With PBE0, we obtain for AlGeO28Si7Y7 [P1, no. 1] a cell volume (Z = 1) of 555.3 Å³ and a volume per atom of 12.62 Å³.

With PBE, we obtain for Dy4Mn2Ga5 [P2/m] a unit-cell volume of 230.7 Å³ and a number of atoms in the cell of 11.

Calculations on N2SrTa [P2_1/m, no. 11] with r²SCAN yield a conventional cell volume of 123.4 Å³ and a number of formula units Z of 2.

With PBEsol, we obtain for Ba2MgS2I2 [I4/mmm] a volume of the conventional unit cell of 429.5 Å³ and a number of atoms in the cell of 14.